r2SCAN run on monoclinic CuP2O6 (space group C2/c, no. 15) finished: nearest neighbours (P–O) = 1.47 Å, nearest neighbours (Cu–O) = 1.92 Å